- Y$_2$ZnAl$_2$ (No. 71): DFT (r2SCAN) plasma frequency 3.79 eV, rms Fermi velocity 4.45 ×10⁵ m/s, resistivity times mean free path 16.3 ×10⁻¹⁶ Ω m², lowest plasma frequency 2.39 eV, highest plasma frequency 4.53 eV, resistivity times mean free path along best axis 11.3 ×10⁻¹⁶ Ω m²
- MnPdAs (No. 62): DFT (r2SCAN) nearest neighbours (Pd–As) 2.48 Å, nearest neighbours (Mn–As) 2.66 Å
- CdF$_2$(110) contacted by Tc(10-11): r²SCAN+rVV10 with HSE06 band edges (remark: this method failed a lab check: a barrier's change between two metals on one substrate) electron barrier 0.287 eV, hole barrier 4.94 eV
- zinc monoxide (No. 186), +1% biaxial strain in the (11-20) plane: evGW0@r²SCAN calculated band gap 2.54 eV [lab value: unstrained ZnO (wurtzite, P63mc): band gap 3.37 eV (bulk)]
- Rb$_2$CaBr$_4$ (No. 12), (100) facet, 12.2 Å film: hybrid DFT (HSE06) calculated smallest direct gap 5.234 eV
- C14 NbCr$_2$: DFT (r2SCAN) elastic constant (C11) 349 GPa, elastic constant (C12) 199 GPa, elastic constant (C13) 180 GPa, elastic constant (C33) 305 GPa, elastic constant (C44) 51.6 GPa
- CdMgS2 (R3m): DFT (PBEsol) volume 23.6 Å³ per atom
- Li$_2$PbGeS$_4$ (No. 121), +2.4% uniaxial strain along [001], other dimensions held: HLE16 mean electronic relative permittivity 5.512, long-wavelength refractive index (mean over directions) 2.348, birefringence (extraordinary less ordinary index) -0.017